{"compound": "SrVO2(SeO3)F", "space_group": "Pbca", "system": "Ni on V's site", "method": "r²SCAN with HSE06 band edges", "remark": "further charges may be stable", "(−/2−) level relative to the valence band maximum [eV]": 3.22, "(−/2−) level's depth below the conduction band minimum [eV]": 1.27, "(2−/3−) level relative to the valence band maximum [eV]": 4.03}
{"compound": "AgNb3O8", "space_group": "Ibam", "system": "V_{Nb}, on the 8j site with fractional coordinates 0.25, 0.23, 0", "method": "HSE06", "(−/3−) level relative to the valence band maximum [eV]": 1.46, "(−/3−) level's depth below the conduction band minimum [eV]": 1.58, "(3−/5−) level relative to the valence band maximum [eV]": 1.60, "(3−/5−) level's depth below the conduction band minimum [eV]": 1.44}